Computed values

Calculations on orthorhombic C2H8N6O2 (Pna21, no. 33) with r2SCAN+rVV10 shifted to the HSE06 gap yield a refractive index at 589 nm for light polarized along a of 1.71, a refractive index for 589 nm light polarised parallel to the b-axis of 1.60 and a n (E ∥ c, λ = 589 nm) of 1.62.

Calculations on triclinic C5H5N2NaO4 (P-1, no. 2) with r2SCAN+rVV10 shifted to the HSE06 gap yield a real part of the refractive index at 589 nm with the electric field 27° off the a axis of 1.47, a refractive index at 589 nm in a direction 38° from the b axis of 1.96 and an index of refraction at 589 nm for light polarized 41° from the c-axis of 2.73.

Calculations on orthorhombic ZnBeTe2 (Pmn21, no. 31) with r2SCAN+rVV10 shifted to the HSE06 gap yield a refractive index at 589 nm for light polarized along a of 2.85, a refractive index for 589 nm light polarised parallel to the b-axis of 2.90 and a n (E ∥ c, λ = 589 nm) of 2.86.

With r2SCAN+rVV10 shifted to the HSE06 gap, we obtain for monoclinic C26H20N2 (C2, no. 5) a real part of the refractive index at 589 nm with the electric field 38° off the a axis of 1.70, a refractive index for 589 nm light polarised parallel to the b-axis of 2.14 and an index of refraction at 589 nm for light polarized 50° from the c-axis of 2.42.

Calculations on monoclinic IrAsP (P21, no. 4) with r2SCAN shifted to the HSE06 gap yield an index of refraction at 589 nm for light polarized 30° from the c-axis of 4.60, a refractive index for 589 nm light polarised parallel to the b-axis of 4.82 and a real part of the refractive index at 589 nm with the electric field 52° off the a axis of 4.99.

With r2SCAN+U shifted to the HSE06 gap, we obtain for monoclinic CoP4O11 (P21/c, no. 14) a refractive index for 589 nm light polarised parallel to the b-axis of 1.57, a refractive index (589 nm, nearly ⊥ ab plane) of 1.59 and a real part of the refractive index at 589 nm with the electric field 7° off the a axis of 1.61.

With r2SCAN+rVV10 shifted to the HSE06 gap, we obtain for C2H4N4S (P21/c) a refractive index at 589 nm for light polarized along a of 1.70, a refractive index for 589 nm light polarised parallel to the b-axis of 2.00 and an index of refraction at 589 nm for light polarized perpendicular to the ab-plane of 2.03.

With r2SCAN shifted to the HSE06 gap, we obtain for orthorhombic SrPbHf2O6 (Imm2, no. 44) a refractive index at 589 nm for light polarized along a of 2.21, a refractive index for 589 nm light polarised parallel to the b-axis of 2.23 and a n (E ∥ c, λ = 589 nm) of 2.23.